When In<sub>8</sub>NP<sub>7</sub> (P-4m2) is calculated with PET-OMat-S (machine-learned potential), the shear modulus (VRH average) is 32.53 GPa, the E<sub>VRH</sub> is 83.13 GPa, the second-order elastic constant C<sub>11</sub> is 113.8 GPa, the second-order elastic constant C<sub>12</sub> is 25.87 GPa, the second-order elastic constant C<sub>13</sub> is 48.35 GPa and the second-order elastic constant C<sub>33</sub> is 88.57 GPa.
When Cs<sub>2</sub>KZrOH<sub>5</sub> (I4mm) is calculated with DFT-r2SCAN, the calculated smallest direct gap is 2.879 eV.
When CuAs2O4 (P42/mbc) is calculated with DFT-r2SCAN, the phonon cut-off frequency ν<sub>max</sub> is 784 1/cm, the arithmetic mean of the phonon frequencies is 340 1/cm, the Debye temperature from the mean phonon frequency is 652 K, the largest gap in the vibrational density of states (VDOS) is 47 1/cm, the zero-point energy (ZPE) is 63.2 meV/atom and the c<sub>V</sub>(298 K) is 0.487 J g⁻¹ K⁻¹.
We ran DFT-r2SCAN on HgPaF6 (Fm-3m) and found that its cell volume per atom is 27 Å^3/atom.
When YNi<sub>2</sub>Al<sub>5</sub> (I4/mmm) is calculated with DFT-r2SCAN, the imaginary dielectric function ε<sub>2</sub> (interband only) at 0.5 eV is 61, the imaginary dielectric function ε<sub>2</sub> (interband only) at 0.75 eV is 33, the imaginary dielectric function ε<sub>2</sub> (interband only) at 1 eV is 18, the imaginary dielectric function ε<sub>2</sub> (interband only) at 1.25 eV is 17, the imaginary dielectric function ε<sub>2</sub> (interband only) at 1.5 eV is 16 and the imaginary dielectric function ε<sub>2</sub> (interband only) at 2 eV is 16.
We ran DFT-r2SCAN on Ca<sub>19</sub>In<sub>8</sub>N<sub>7</sub> (Fm-3m) and found that its elastic tensor component C<sub>11</sub> is 96.2 GPa, its elastic tensor component C<sub>12</sub> is 28.8 GPa and its elastic tensor component C<sub>44</sub> is 38.7 GPa.
We ran r2SCAN+rVV10 on P63/mmc Re(10-11) on Pnma Ru2Si(001) and found that its work of separation is 5.67 J/m², its minimum interfacial distance is 2.42 angstrom and its Φ(Re) − Φ(Ru<sub>2</sub>Si) is 0.42 eV.
We ran DFT-r2SCAN on SrPaNb2O8 (I-4) and found that its in-plane (ab) hole effective mass is 43 m0.
When Cu2Ga2STe3 (C2) is calculated with DSH+SOC, the calculated smallest direct gap is 1.614 eV.
When RbAuNpSe3 (Cmcm) is calculated with r2SCAN+rVV10, the electron effective mass m<sub>n</sub>* (density of states) is 6.8 m0, the effective density of states for electrons at room temperature is 4.4e+20 cm^-3, the energy offset of the next same-spin conduction band is 0.00 eV, the hole effective mass m<sub>p</sub>* is 1.1 m0, the m<sub>h</sub>* (DOS) is 2.0 m0 and the N<sub>v</sub> at room temperature is 7e+19 cm^-3.
When FePtP (P4/nmm) is calculated with DFT-r2SCAN, the largest sphere-integrated spin magnetic moment is 1.68 Bohr magnetons.
When BaSrCa<sub>2</sub>Ni (P4/mmm) is calculated with DFT-r2SCAN, the mean net atomic charge of Ba from Bader analysis is 0.73 e, the mean net atomic charge of Sr from Bader analysis is 0.10 e, the mean net atomic charge of Ca from Bader analysis is 0.86 e and the mean net atomic charge of Ni from Bader analysis is -2.55 e.
We ran DFT-r2SCAN on Ti3Tc2Ag (P4/mmm) and found that its imaginary dielectric function ε<sub>2</sub> (interband only) at 3 eV is 25 and its imaginary dielectric function ε<sub>2</sub> (interband only) at 5 eV is 9.7.
We ran DFT-r2SCAN on VCrCo2Si2 (Pmc21) and found that its maximum local moment m<sub>max</sub> is 2.65 Bohr magnetons and its μ_0M_s is 0.00 T.
When the SiO<sub>2</sub>(101) [P4<sub>1</sub>2<sub>1</sub>2] (distorted by relaxation)/hexagonal Ti(0001) interface is calculated with r2SCAN+rVV10 (remark: an idealized interface; this method failed its lab check), the ion-clamped inverse interfacial capacitance C<sub>i</sub>⁻¹ is -3.5 m²/F and the ΔEOT (frozen ions) is -1.2 angstrom.
When Ga hopping between interstitial positions in α-quartz SiO<sub>2</sub> (charge state +3) is calculated with RPA+ on HSE06's orbitals (remark: this method missed its lab check), the migration energy E<sub>m</sub> parallel to [0 0 1] is 0.17 eV.